When Zn₂Au₂YSr (C2/m, no. 12) is calculated with DFT-HSE06, the cell volume (Z = 2) is 280.9 Å³.

When SnZnPo₂ (P3m1, no. 156) is calculated with r2SCAN+rVV10, the cell volume V is 134.3 Å³, the number of atoms in the cell is 4 and the volume per atom is 33.57 Å³.

We ran MACE-MPA-0 (machine-learned potential) on Zn₃AuCa₂ (R3̄m, no. 166) and found that its unit cell volume (hexagonal axes, Z = 3) is 366.9 Å³ and its volume per atom is 20.38 Å³.

When AgTiNbO5 (P-1) is calculated with DFT-r2SCAN, the cell volume V (Z = 4) is 427.5 Å³ and the volume per atom is 13.36 Å³.